Calculated properties

crystal & space group & functional & result \\
\hline
OsNCl4 & Cmc21 & r2SCAN meta-GGA & crystal density 3.53 g/cm^3; E$_{compound}$ − E$_{competing}$ phases 206 meV/atom; cohesive energy per atom 3.33 eV/atom \\
ordered Na$_{0.5}$Li$_{0.5}$Cl & No. 26 & r2SCAN+rVV10 & crystal density 1.74 g/cm^3; cohesive energy per atom 3.40 eV/atom \\